According to r2SCAN meta-GGA, AlFe₂O₄ spinel has an energy above hull of 65 meV/atom, a cohesive energy of 5.61 eV/atom, a states at Fermi level of 0.47 per eV per atom, an unenhanced Sommerfeld coefficient of 7.77 mJ/(mol K²) and a density of 4.77 g/cm³.
At the r2SCAN meta-GGA level, Ni₂In with Al substituted for 4 of the 8 In atoms (remark: it fails the test of stability) shows a volume change on forming from the elements of -12.2 %, a heat of formation of -0.276 eV/atom and an energy above competing phases of 0.082 eV/atom.
At the r2SCAN+rVV10 level, Ag₂Br₇Cs₃ (I4/mmm) shows an energy above hull of 6 meV/atom, a cohesive energy of 2.84 eV/atom, a states at Fermi level of 0.19 per eV per atom, an unenhanced Sommerfeld coefficient of 5.3 mJ/(mol K²) and a density of 4.79 g/cm³.
According to PET-OMAD-S (machine-learned potential), PdGa2 (Fm-3m) has a lowest optical phonon at the zone centre (negative if imaginary) of 160.6 cm⁻¹, a mean linear thermal expansion coefficient at 300 K of 13.91 10⁻⁶/K, a mean Grüneisen parameter at 300 K of 1.896, a heat capacity at constant pressure at 300 K of 73.53 J/(mol K) and an entropy at 298.15 K of 114.36 J/(mol K).
At the r2SCAN meta-GGA level, CaH₄Th (P4/mmm) shows an energy above hull of 0.0 meV/atom, a cohesive energy of 3.51 eV/atom, a states at Fermi level of 0.24 per eV per atom, an unenhanced Sommerfeld coefficient of 3.48 mJ/(mol K²), a density of 5.75 g/cm³ and a formation energy with spin-orbit coupling of -0.620 eV/atom.
At the r2SCAN meta-GGA level, CoNPdSr₂ (P4/mmm) shows an energy above hull of 39 meV/atom, a cohesive energy of 4.00 eV/atom, a states at Fermi level of 0.16 per eV per atom, an unenhanced Sommerfeld coefficient of 1.85 mJ/(mol K²) and a density of 5.75 g/cm³.
According to r2SCAN, harmonic, GaGe₂NaO₆ clinopyroxene has a ratio of the lowest phonon gap's upper edge to its lower (1 if there is no gap) by r2SCAN of 1.23, a zero-point energy by r2SCAN of 72.5 meV per atom and a vibrational entropy at 298 K by r2SCAN of 187 J/(mol K).
At the r2SCAN meta-GGA level, M-type LuTaO4 (C2/c) shows a vibrational entropy (50 K) of 9.0 J/(mol K), a vibrational entropy (100 K) of 33.0 J/(mol K), a vibrational entropy (200 K) of 81.6 J/(mol K), a vibrational entropy (298 K) of 122.4 J/(mol K), a vibrational entropy (600 K) of 211.2 J/(mol K) and a vibrational entropy (1000 K) of 283.8 J/(mol K).